First-principles data

Calculations on tetragonal Zr5Au3 (P4/mmm, no. 123) with DFT-r2SCAN yield a tensile strain at maximum stress of 32 % and an ideal tensile strength along the c axis of 15.4 GPa.